Calculated properties

Q: What does r2SCAN meta-GGA give for SrNiRhGa2 (I-4m2)?
A: The unit cell volume is 186.5 Å³ and the number of atoms in the cell is 10.

Task: estimate the r2SCAN meta-GGA result for Zn6S5Te (P3m1).
Answer: conventional cell volume 251.8 Å³ and number of formula units Z 1

Task: estimate the r2SCAN+rVV10 result for WSTe (R3m).
Answer: cell volume V (hexagonal axes) 194.6 Å³ and number of formula units Z 3

Q: What does DFT-LDA give for Sn6C5Ge (P3m1)?
A: The unit cell volume (12 atoms) is 206.1 Å³.

Q: What does r2SCAN meta-GGA give for Zr2CuAs2 (P63/mmc)?
A: The unit cell volume is 179.8 Å³, the number of formula units Z is 2 and the volume per atom is 17.98 Å³.

Q: What does r2SCAN meta-GGA give for Cs3GeSe3 (C2/m)?
A: The conventional cell volume is 2215 Å³, the number of atoms in the cell is 56 and the volume per atom is 39.55 Å³.

Q: What does r2SCAN+U give for Cs3GaNb4W4O24 (P1)?
A: The cell volume is 1137 Å³, the number of formula units Z is 2 and the volume per atom is 15.79 Å³.

Q: What does MS0 give for CaCo2Pb2 (I4/mmm)?
A: The volume of the unit cell (Z = 2) is 210.0 Å³.

Q: What does GGA-PBEsol give for YLu2Hg3 (P4/mmm)?
A: The conventional cell volume is 142.0 Å³ and the number of formula units Z is 1.

Task: estimate the GGA-PBEsol result for Na2AsH (I4mm).
Answer: cell volume 172.1 Å³ and number of atoms in the cell 8

Task: estimate the GGA-PBEsol result for L12 Cu3Ag.
Answer: unit-cell volume 50.85 Å³ and number of atoms in the cell 4

Task: estimate the GGA-PBEsol result for V9Te5Se3 (P1).
Answer: unit cell volume (Z = 1) 319.8 Å³

Q: What does r2SCAN+D3(BJ) give for TaMoS2Se2 (Pmc21)?
A: The unit cell volume (Z = 2) is 241.9 Å³.

Q: What does r2SCAN meta-GGA give for Bi2Cu4Sc3O6 (P-3m1)?
A: The conventional cell volume (Z = 1) is 230.5 Å³.

Q: What does r2SCAN+U give for FeV2O6 (C2/c)?
A: The cell volume is 490.7 Å³ and the number of atoms in the cell is 36.

Q: What does EAM (force field) give for ordered W0.4Mo0.6 (C2/m)?
A: The unit cell volume (10 atoms) is 158.2 Å³.

Task: estimate the BEEF-vdW result for Y2PtZn (Amm2).
Answer: cell volume V (Z = 2) 184.9 Å³

Task: estimate the GGA-PBEsol result for KZn4AsP2 (R-3m).
Answer: unit cell volume (hexagonal axes, Z = 3) 482.6 Å³

Q: What does r2SCAN meta-GGA give for La2CoIn8 (P4/mmm)?
A: The unit-cell volume (11 atoms) is 272.3 Å³.

Q: What does r2SCAN+rVV10 give for LiCd2P2 (I4/mmm)?
A: The unit cell volume (10 atoms) is 207.3 Å³.

Q: What does r2SCAN meta-GGA give for Y5O4(SeO3)2Cl3 (C2/m)?
A: The unit-cell volume (Z = 2) is 645.6 Å³.

Q: What does r2SCAN meta-GGA give for HgIn4Ge4Si5As6 (Pmn21)?
A: The unit cell volume is 991.2 Å³, the number of formula units Z is 2 and the volume per atom is 24.78 Å³.

Q: What does PBE+D3(BJ) give for VNbAs2Br2 (Cm)?
A: The volume of the unit cell (Z = 2) is 248.7 Å³.

Task: estimate the HSE06 hybrid DFT result for Ag2Au (I4/mmm).
Answer: unit-cell volume 105.6 Å³, number of atoms in the cell 6 and volume per atom 17.60 Å³